Computed values

Ba2C6CaN6O6 [R-3, no. 148], Li_Ca, equilibrated with the crystal's decomposition phases
functional: r2SCAN with HSE06 band edges
remark: further charges may be stable
formation energy ΔEf with the Fermi level at the center of the bandgap: 1.11 eV

Bi3In4S10 [P-1, no. 2], V_S, 2i, frac. coords. 0.37 0.52 0.9, growth conditions minimizing the defect's E_form
functional: r2SCAN with HSE06 band edges
remark: further charges may be stable
formation energy ΔEf with the Fermi level at the center of the bandgap: 0.90 eV

Rb2Pt3S4 [Fmmm], N on S's site, in the growth that favours it most
functional: r2SCAN+rVV10 with HSE06 band edges
formation energy ΔEf with the Fermi level at the center of the bandgap: 3.02 eV

Ag2CdSe3SiTe [Cm, no. 8], N_Te, at the allowed chemical potentials that minimize its formation energy
functional: r2SCAN+rVV10 with HSE06 band edges
formation energy ΔEf with the Fermi level at the center of the bandgap: 2.85 eV